First-principles data

- Ac2Hf3O9 in Pmma: DFT-r2SCAN conventional cell volume 831.0 Å³, number of formula units Z 4